DFT results

| formula | symmetry | system | theory | result |
|---|---|---|---|---|
| monoclinic La6SiP2Te3 | C2/m, #12 | - | r2SCAN+rVV10 | interband ε2 (3 eV) 7.6; interband ε2 (5 eV) 8.4 |
| tetragonal Zn4As2IBr | I-4, #82 | (100) biaxial strain, ε∥ = +1.6%, ε⊥ = 0 | DFT-LDA | computed smallest direct gap 1.032 eV |
| monoclinic Cs2PbZn2Te4 | C2/m, #12 | - | GGA-PBEsol | shear modulus (Hill average) 13.20 GPa; Young's modulus (Hill average) 33.09 GPa; Poisson's ratio (Hill average) 0.253; longitudinal speed of sound in a polycrystal 2.619 km/s; transverse speed of sound in a polycrystal 1.505 km/s |
| Pd2Pb3 | P63/mmc | - | GGA-PBEsol | formation energy -0.20 eV per atom |